First-principles data

- ZnCd2S3 in #186: PET-OMat-S (machine-learned potential) unit cell volume (12 atoms) 289.6 Å³, volume per atom 24.14 Å³
- Ca2Bi2TeCl5 in R-3m: r2SCAN+rVV10 unit cell volume (hexagonal axes) 1786 Å³, number of formula units Z 6, volume per atom 29.77 Å³
- SnSe2 in P21/c: rev-vdW-DF2 unit cell volume (24 atoms) 750.7 Å³
- Sc5Ag4Zn in P4/mmm: r2SCAN+D3(BJ)-ATM unit cell volume 193.9 Å³, number of atoms in the cell 10
- Ta3Si in #82: PET-MAD-S 1.6 (machine-learned potential) unit cell volume 537.0 Å³, number of formula units Z 8
- SnPb3Se3Te in #160: DFT-PBEsol unit cell volume (hexagonal axes, 24 atoms) 697.0 Å³
- Zn2RbCsP2 in #164: PET-OMat-S (machine-learned potential) unit cell volume 168.6 Å³, number of atoms in the cell 6
- Bi2Zn2K in #139: r2SCAN+rVV10 unit cell volume 285.7 Å³, number of formula units Z 2
- AlBNSb in P-6m2: r2SCAN+D3(BJ) unit cell volume (4 atoms) 72.43 Å³, volume per atom 18.11 Å³
- Sn7Be16RhGe8As32 in #81: DFT-r2SCAN unit cell volume 1331 Å³, number of formula units Z 1, volume per atom 20.79 Å³
- WTaSi4 in #123: rev-vdW-DF2 unit cell volume 84.79 Å³, number of formula units Z 1, volume per atom 14.13 Å³
- InPt2Ca5 in #140: DFT-r2SCAN unit cell volume (Z = 4) 887.0 Å³
- In2GaBi3 in I-4m2: DFT-r2SCAN unit cell volume (12 atoms) 436.2 Å³, volume per atom 36.35 Å³
- Ge4SeTeS2 in Pm: rVV10 unit cell volume 199.4 Å³, number of atoms in the cell 8, volume per atom 24.92 Å³
- Cu2MgCd3O6 in #157: r2SCAN+rVV10 unit cell volume 164.1 Å³, number of formula units Z 1
- Ru4GeSi in #187: DFT-PBE unit cell volume (6 atoms) 83.06 Å³
- Bi5Ba5O13 in #5: DFT-r2SCAN unit cell volume 1683 Å³, number of formula units Z 4
- Sn4ZrS10 in #164: PBE+D3(BJ) unit cell volume 335.4 Å³, number of formula units Z 1, volume per atom 22.36 Å³
- VNiO4 in #12: DFT-r2SCAN (remark: doubtful) unit cell volume 262.2 Å³, number of formula units Z 4
- Al2GaAs2Sb in #156: vdW-DF-cx unit cell volume (Z = 1) 154.0 Å³, volume per atom 25.67 Å³
- Zn2SSe in #122: PET-OMat-S (machine-learned potential) unit cell volume 349.5 Å³, number of formula units Z 4
- BeHgZn2Se4 in R3m: DFT-r2SCAN unit cell volume (hexagonal axes, 24 atoms) 549.0 Å³
- gamma-Ge3N4 in Fd-3m: revPBE unit cell volume 582.4 Å³, number of formula units Z 8
- Cr3Si-type PtMo3: PET-OMat-S (machine-learned potential) unit cell volume (8 atoms) 125.3 Å³